Computed values

r2SCAN + SOC predicts that CaZrO3 (calcium zirconate) (R3c) has a hole-band spin splitting of 12 meV and a CB spin splitting of 49 meV. SevenNet-l3i5 (machine-learned potential) predicts that manganese replacing titanium in Ti2Co3Si (P6_3/mmc) (site fraction 1/12) has a ΔE_sub of 1.1 eV. HSE06 gives BiPa3S8 (R-3m) a computed direct band gap of 0.79 eV. HSE06 predicts that ordered Ga0.5Al0.5N (R-3m) (under 4.5 GPa pressure) has a computed minimum direct energy gap of 4.447 eV.